BaNb2O4 in Pbcm, holes
functional: r2SCAN+SOC
remark: The undoped crystal's own electrons and holes change the coefficient by 10 μV/K or more up to 10¹⁸ per cm³ at 900 K, and the second set's often at heavier doping and lower temperature too. Those values hang on the gap, and on giving electrons and holes the same relaxation time. r2SCAN usually makes a gap too narrow
Seebeck coefficient at 600 K and a carrier concentration of 1e+18 cm⁻³: 517 μV K⁻¹
Seebeck coefficient at 600 K and a carrier concentration of 1e+19 cm⁻³: 322 μV K⁻¹
Seebeck coefficient at 600 K and a carrier concentration of 1e+20 cm⁻³: 145 μV K⁻¹
Seebeck coefficient at 600 K and a carrier concentration of 1e+21 cm⁻³: 52 μV K⁻¹

Be2 S1 Se1 in P-4m2, no. 115, electrons
functional: HSE06+SOC
Seebeck coefficient at 600 K and a carrier concentration of 1e+18 cm⁻³: -454 μV K⁻¹
Seebeck coefficient at 600 K and a carrier concentration of 1e+19 cm⁻³: -262 μV K⁻¹
Seebeck coefficient at 600 K and a carrier concentration of 1e+20 cm⁻³: -115 μV K⁻¹